amorphous Al0.5Si0.38Zr0.12O1.75 / r2SCAN+rVV10 (remark: a learned potential made the glass) / vibrational entropy at 300 K: 1.70 k_B per atom / energy of zero-point motion: 93.8 meV per atom
amorphous Co0.66Si0.2B0.14 / r2SCAN meta-GGA (remark: a learned potential made the glass) / vibrational entropy at 300 K: 2.86 k_B per atom / energy of zero-point motion: 50.7 meV per atom